- TaON (Pmn21): r2SCAN volume of the conventional unit cell (Z = 2) 70.80 Å³
- Ni2RuTaRe2O11F (Amm2): r2SCAN volume of the conventional unit cell (Z = 2) 390.2 Å³